AgPd3Sr2 (R-3m, no. 166) by r2SCAN => free-carrier plasma frequency 4.0 eV, rms Fermi velocity 0.58 ×10⁶ m/s, electron–phonon coupling-weighted log-average phonon energy ħω_log 11 meV, λ-weighted rms phonon frequency √⟨ω²⟩ 12 meV, λ⟨(ħω)²⟩ 24 meV², phonon energy at which the cumulative electron-phonon coupling λ(ω) reaches half its total 11 meV
CuEuSb (P63/mmc, no. 194) by PBEsol => ħω_p (majority spin) 1.7 eV, N(E_F) for majority spin 0.37 per eV per atom, EPC constant λ (majority spin) 0.21, transport EPC parameter in the majority spin channel 0.22, minority-spin plasma energy 0.60 eV, N(E_F) for minority spin 0.008 per eV per atom
GdNiAl (P-62m) by PBEsol => ħω_p (majority spin) 2.5 eV, N(E_F) for majority spin 0.40 per eV per atom, EPC constant λ (majority spin) 0.53, transport EPC parameter in the majority spin channel 0.54, minority-spin plasma energy 2.1 eV, N(E_F) for minority spin 0.40 per eV per atom
GeLa3Pd3 (Imm2, no. 44) by r2SCAN => free-carrier plasma frequency 2.8 eV, rms Fermi velocity 0.38 ×10⁶ m/s, N_↑(E_F) + N_↓(E_F) 0.50 per eV per atom, electron-phonon coupling strength 0.48, transport electron-phonon coupling constant 0.46, phonon energy at which the cumulative transport electron-phonon coupling reaches half its total 8.2 meV